Computed values

## BaCaSn [Pnma]
PBEsol, with HSE06's band energies results
acoustic-mode share of the resistance to electron transport, to the nearest 5 percent: 0.00 %
electron transport relaxation time τe: 38 fs
mobility of electrons along the most favourable axis, calculated with full matrix elements: 440 cm2/V·s
magnitude of the thermoelectric power α for electron doping of 10¹⁸ cm⁻³ within that model: 350 uV/K
conduction-band density-of-states mass from the HSE06 band structure: 0.38 m_0
hole momentum relaxation time: 16 fs

## ordered Ba0.5Ca0.5Br2 [P2/c]
PBEsol, with HSE06's band energies results
acoustic-mode share of the resistance to electron transport, to the nearest 5 percent: 0.00 %
electron transport relaxation time τe: 8 fs
mobility of electrons along the most favourable axis, calculated with full matrix elements: 39 cm2/V·s
magnitude of the thermoelectric power α for electron doping of 10¹⁸ cm⁻³ within that model: 350 uV/K
conduction-band density-of-states mass from the HSE06 band structure: 0.35 m_0
relative contribution of acoustic modes to the resistivity of holes, to the nearest 5%: 0.00 %